Calculated properties

## D03 FeCo3
DFT-r2SCAN results
formation energy: -0.1 eV per atom